At the r2SCAN+U level, CrNbO4 in I41md (at 300 K) shows a lattice thermal conductivity within one 100 nm grain (a) of 5.9 W/(m K), a lattice thermal conductivity within one 100 nm grain (b) of 5.9 W/(m K) and a lattice thermal conductivity within one 100 nm grain (c) of 7.4 W/(m K).

At the DFT-r2SCAN level, NdPS in Pnma (at 600 K) shows a lattice thermal conductivity within one 100 nm grain (a) of 2.4 W/(m K), a lattice thermal conductivity within one 100 nm grain (b) of 3.2 W/(m K) and a lattice thermal conductivity within one 100 nm grain (c) of 1.2 W/(m K).

According to DFT-r2SCAN, Ba2PN3 in P-1 (at 600 K) has a lattice thermal conductivity within one 100 nm grain (a) of 0.82 W/(m K), a lattice thermal conductivity within one 100 nm grain (b) of 1.0 W/(m K) and a lattice thermal conductivity within one 100 nm grain (c) of 1.0 W/(m K).

At the r2SCAN+rVV10 level, Se$_{2}$Sn in No. 166 (at a temperature of 300 K) shows a lattice thermal conductivity within one 100 nm grain (a) of 6.7 W/(m K), a lattice thermal conductivity within one 100 nm grain (b) of 6.7 W/(m K) and a lattice thermal conductivity within one 100 nm grain (c) of 0.71 W/(m K).

At the r2SCAN+rVV10 level, Tm(OH)2Cl in P21/m (at 300 K) shows a lattice thermal conductivity within one 100 nm grain (a) of 3.6 W/(m K), a lattice thermal conductivity within one 100 nm grain (b) of 6.5 W/(m K) and a lattice thermal conductivity within one 100 nm grain (c) of 1.9 W/(m K).

At the r2SCAN+rVV10 level, SiTe$_{2}$ in No. 14 (at a temperature of 300 K) shows a lattice thermal conductivity within one 100 nm grain (a) of 0.49 W/(m K), a lattice thermal conductivity within one 100 nm grain (b) of 1.3 W/(m K) and a lattice thermal conductivity within one 100 nm grain (c) of 1.5 W/(m K).

According to DFT-r2SCAN, AlGeP in P3m1 (at 300 K) has a lattice thermal conductivity within one 100 nm grain (a) of 24 W/(m K), a lattice thermal conductivity within one 100 nm grain (b) of 24 W/(m K) and a lattice thermal conductivity within one 100 nm grain (c) of 7.7 W/(m K).

At the r2SCAN+U level, columbite-type NiO$_{6}$V$_{2}$ in No. 60 (at a temperature of 600 K) shows a lattice thermal conductivity within one 100 nm grain (a) of 2.6 W/(m K), a lattice thermal conductivity within one 100 nm grain (b) of 2.5 W/(m K) and a lattice thermal conductivity within one 100 nm grain (c) of 3.9 W/(m K).

At the DFT-r2SCAN level, BiInLa$_{2}$O$_{7}$ in No. 74 (at a temperature of 600 K) shows a lattice thermal conductivity within one 100 nm grain (a) of 1.9 W/(m K), a lattice thermal conductivity within one 100 nm grain (b) of 2.1 W/(m K) and a lattice thermal conductivity within one 100 nm grain (c) of 1.9 W/(m K).

According to DFT-r2SCAN, As$_{4}$BeCdSi$_{2}$ in No. 82 (at a temperature of 600 K) has a lattice thermal conductivity within one 100 nm grain (a) of 4.0 W/(m K), a lattice thermal conductivity within one 100 nm grain (b) of 4.0 W/(m K) and a lattice thermal conductivity within one 100 nm grain (c) of 2.9 W/(m K).

At the DFT-r2SCAN level, GeN$_{4}$SiZn$_{2}$ in No. 82 (at a temperature of 600 K) shows a lattice thermal conductivity within one 100 nm grain (a) of 9.6 W/(m K), a lattice thermal conductivity within one 100 nm grain (b) of 9.6 W/(m K) and a lattice thermal conductivity within one 100 nm grain (c) of 9.2 W/(m K).

At the DFT-r2SCAN level, Ba$_{5}$FO$_{12}$V$_{3}$ apatite (at a temperature of 300 K) shows a lattice thermal conductivity within one 100 nm grain (a) of 0.94 W/(m K), a lattice thermal conductivity within one 100 nm grain (b) of 0.94 W/(m K) and a lattice thermal conductivity within one 100 nm grain (c) of 1.0 W/(m K).